Calculated properties

r²SCAN predicts that In5Pt4La2 [Fmmm] has an average atomic basin volume of lanthanum from Bader analysis of 23.8 Å^3, an average atomic basin volume of platinum from Bader analysis of 25.4 Å^3 and an average atomic basin volume of indium from Bader analysis of 20.4 Å^3.

r²SCAN+U gives Fe2BaSi2O7 [P21/c] an average atomic basin volume of barium from Bader analysis of 24.9 Å^3, an average atomic basin volume of iron from Bader analysis of 11.5 Å^3, an average atomic basin volume of silicon from Bader analysis of 2.8 Å^3 and an average atomic basin volume of oxygen from Bader analysis of 15.5 Å^3.

r²SCAN gives MgAg5S4 [Immm] an average atomic basin volume of silver from Bader analysis of 19.2 Å^3, an average atomic basin volume of magnesium from Bader analysis of 5.8 Å^3 and an average atomic basin volume of sulfur from Bader analysis of 22.9 Å^3.

r²SCAN+rVV10 predicts that Sn2TeS [R-3m] has an average atomic basin volume of tin from Bader analysis of 23.8 Å^3, an average atomic basin volume of tellurium from Bader analysis of 36.5 Å^3 and an average atomic basin volume of sulfur from Bader analysis of 26.8 Å^3.

r²SCAN predicts that CsGe [I41/acd] has an average atomic basin volume of cesium from Bader analysis of 40.7 Å^3 and an average atomic basin volume of germanium from Bader analysis of 37.4 Å^3.

r²SCAN+U+rVV10 gives Mn2KCs3Br9 [P-3m1] an average atomic basin volume of cesium from Bader analysis of 39.7 Å^3, an average atomic basin volume of potassium from Bader analysis of 18.9 Å^3, an average atomic basin volume of manganese from Bader analysis of 11.5 Å^3 and an average atomic basin volume of bromine from Bader analysis of 38.2 Å^3.

r²SCAN+U gives LiCr2F6 [Pc] an average atomic basin volume of lithium from Bader analysis of 3.1 Å^3, an average atomic basin volume of chromium from Bader analysis of 8.9 Å^3 and an average atomic basin volume of fluorine from Bader analysis of 13.5 Å^3.

r²SCAN predicts that IrCsO4 [I41/a] has an average atomic basin volume of cesium from Bader analysis of 36.1 Å^3, an average atomic basin volume of iridium from Bader analysis of 14.5 Å^3 and an average atomic basin volume of oxygen from Bader analysis of 19.1 Å^3.

r²SCAN gives K4Nb8SiO34P4 [P-4m2] an average atomic basin volume of potassium from Bader analysis of 20.8 Å^3, an average atomic basin volume of niobium from Bader analysis of 9.0 Å^3, an average atomic basin volume of silicon from Bader analysis of 3.0 Å^3, an average atomic basin volume of phosphorus from Bader analysis of 2.8 Å^3 and an average atomic basin volume of oxygen from Bader analysis of 16.0 Å^3.

r²SCAN gives Zn13Na [Fm-3c] an average atomic basin volume of sodium from Bader analysis of 10.3 Å^3 and an average atomic basin volume of zinc from Bader analysis of 16.1 Å^3.

r²SCAN gives ZnCuNi2 [Cm] an average atomic basin volume of nickel from Bader analysis of 11.4 Å^3, an average atomic basin volume of copper from Bader analysis of 11.2 Å^3 and an average atomic basin volume of zinc from Bader analysis of 10.9 Å^3.

r²SCAN+rVV10 predicts that PtSr2P [P21/m] has an average atomic basin volume of strontium from Bader analysis of 20.5 Å^3, an average atomic basin volume of platinum from Bader analysis of 33.6 Å^3 and an average atomic basin volume of phosphorus from Bader analysis of 29.4 Å^3.

r²SCAN gives VBiCaO5 [Pbca] an average atomic basin volume of calcium from Bader analysis of 11.9 Å^3, an average atomic basin volume of bismuth from Bader analysis of 21.4 Å^3, an average atomic basin volume of vanadium from Bader analysis of 7.5 Å^3 and an average atomic basin volume of oxygen from Bader analysis of 15.6 Å^3.

r²SCAN predicts that AlCuLa [P21/c] has an average atomic basin volume of lanthanum from Bader analysis of 24.0 Å^3, an average atomic basin volume of copper from Bader analysis of 23.8 Å^3 and an average atomic basin volume of aluminum from Bader analysis of 18.2 Å^3.

r²SCAN+U+rVV10 gives CrSrKBr6 [P-31c] an average atomic basin volume of potassium from Bader analysis of 21.9 Å^3, an average atomic basin volume of strontium from Bader analysis of 19.9 Å^3, an average atomic basin volume of chromium from Bader analysis of 10.3 Å^3 and an average atomic basin volume of bromine from Bader analysis of 40.7 Å^3.

r²SCAN+rVV10 gives ZnBa2Cl6 [P21/c] an average atomic basin volume of barium from Bader analysis of 25.7 Å^3, an average atomic basin volume of zinc from Bader analysis of 10.3 Å^3 and an average atomic basin volume of chlorine from Bader analysis of 30.1 Å^3.

r²SCAN predicts that ZnCuRhLa [R3m] has an average atomic basin volume of lanthanum from Bader analysis of 23.0 Å^3, an average atomic basin volume of rhodium from Bader analysis of 22.5 Å^3, an average atomic basin volume of copper from Bader analysis of 17.0 Å^3 and an average atomic basin volume of zinc from Bader analysis of 15.7 Å^3.

r²SCAN gives Hf6ZnN3 [P21/m] an average atomic basin volume of zinc from Bader analysis of 22.6 Å^3, an average atomic basin volume of hafnium from Bader analysis of 15.7 Å^3 and an average atomic basin volume of nitrogen from Bader analysis of 11.8 Å^3.

r²SCAN gives Ga3IrSr [I4mm] an average atomic basin volume of strontium from Bader analysis of 18.3 Å^3, an average atomic basin volume of iridium from Bader analysis of 26.9 Å^3 and an average atomic basin volume of gallium from Bader analysis of 18.8 Å^3.

r²SCAN predicts that Sn2RuCoLa6 [I4/mmm] has an average atomic basin volume of lanthanum from Bader analysis of 26.2 Å^3, an average atomic basin volume of cobalt from Bader analysis of 19.6 Å^3, an average atomic basin volume of ruthenium from Bader analysis of 24.9 Å^3 and an average atomic basin volume of tin from Bader analysis of 52.5 Å^3.

r²SCAN gives MnPt4 [I4/m] an average atomic basin volume of manganese from Bader analysis of 9.7 Å^3 and an average atomic basin volume of platinum from Bader analysis of 16.5 Å^3.

r²SCAN gives Sn2AgRhLa [P4/nmm] an average atomic basin volume of lanthanum from Bader analysis of 23.7 Å^3, an average atomic basin volume of rhodium from Bader analysis of 23.1 Å^3, an average atomic basin volume of silver from Bader analysis of 22.6 Å^3 and an average atomic basin volume of tin from Bader analysis of 23.3 Å^3.

r²SCAN gives AgCu2Y2 [Cmmm] an average atomic basin volume of yttrium from Bader analysis of 16.5 Å^3, an average atomic basin volume of copper from Bader analysis of 19.6 Å^3 and an average atomic basin volume of silver from Bader analysis of 29.5 Å^3.

r²SCAN+rVV10 predicts that K2LiCuCl6 [P21/c] has an average atomic basin volume of potassium from Bader analysis of 20.8 Å^3, an average atomic basin volume of lithium from Bader analysis of 3.7 Å^3, an average atomic basin volume of copper from Bader analysis of 10.0 Å^3 and an average atomic basin volume of chlorine from Bader analysis of 29.8 Å^3.

r²SCAN gives HoPtSi [Pnma] an average atomic basin volume of holmium from Bader analysis of 15.0 Å^3, an average atomic basin volume of platinum from Bader analysis of 24.4 Å^3 and an average atomic basin volume of silicon from Bader analysis of 15.5 Å^3.

r²SCAN+rVV10 gives C12H12Cl2CuN2O10 [P-1] an average atomic basin volume of nitrogen from Bader analysis of 13.1 Å^3, an average atomic basin volume of hydrogen from Bader analysis of 4.5 Å^3, an average atomic basin volume of copper from Bader analysis of 9.8 Å^3, an average atomic basin volume of carbon from Bader analysis of 10.2 Å^3, an average atomic basin volume of oxygen from Bader analysis of 16.5 Å^3 and an average atomic basin volume of chlorine from Bader analysis of 5.5 Å^3.

r²SCAN+rVV10 gives ZrSc2Sb3 [I4/mmm] an average atomic basin volume of scandium from Bader analysis of 12.2 Å^3, an average atomic basin volume of zirconium from Bader analysis of 16.2 Å^3 and an average atomic basin volume of antimony from Bader analysis of 36.3 Å^3.

r²SCAN predicts that KYP2O7 [Cmcm] has an average atomic basin volume of potassium from Bader analysis of 21.2 Å^3, an average atomic basin volume of yttrium from Bader analysis of 12.5 Å^3, an average atomic basin volume of phosphorus from Bader analysis of 2.8 Å^3 and an average atomic basin volume of oxygen from Bader analysis of 17.4 Å^3.

r²SCAN+rVV10 predicts that Fr2GeSe4 [C2/m] has an average atomic basin volume of francium from Bader analysis of 44.1 Å^3, an average atomic basin volume of germanium from Bader analysis of 15.9 Å^3 and an average atomic basin volume of selenium from Bader analysis of 38.0 Å^3.

r²SCAN gives Ca5P3O12Br [P63/m] an average atomic basin volume of calcium from Bader analysis of 12.1 Å^3, an average atomic basin volume of phosphorus from Bader analysis of 2.8 Å^3, an average atomic basin volume of oxygen from Bader analysis of 15.0 Å^3 and an average atomic basin volume of bromine from Bader analysis of 30.2 Å^3.

r²SCAN predicts that AlPt6Ge [I-42m] has an average atomic basin volume of platinum from Bader analysis of 17.4 Å^3, an average atomic basin volume of aluminum from Bader analysis of 5.0 Å^3 and an average atomic basin volume of germanium from Bader analysis of 10.9 Å^3.

r²SCAN predicts that BaGeO3 [P212121] has an average atomic basin volume of barium from Bader analysis of 25.7 Å^3, an average atomic basin volume of germanium from Bader analysis of 8.0 Å^3 and an average atomic basin volume of oxygen from Bader analysis of 17.2 Å^3.